First-principles data

1. Sn₂Ga₃IrScY₂ (Amm2): HSE06 conventional cell volume (18 atoms) 377.2 Å³
2. Sn₇Pd₅ (C2): r²SCAN unit cell volume 512.6 Å³, number of formula units Z 2